{"formula": "Ag6W3O8(TeO3)4", "sg": "#15", "xc": "r2SCAN with HSE06 band edges", "n-type doping limit below the CBM [eV]": 2.21}
{"formula": "Na2Li(NH2)3", "sg": "#84", "xc": "r2SCAN with HSE06 band edges", "remark": "only lower bounds", "n-type doping limit below the CBM [eV]": 0.26}
{"formula": "Rb2SrThS4", "sg": "P2/m", "xc": "r2SCAN+rVV10 with HSE06 band edges", "n-type doping limit below the CBM [eV]": -0.14}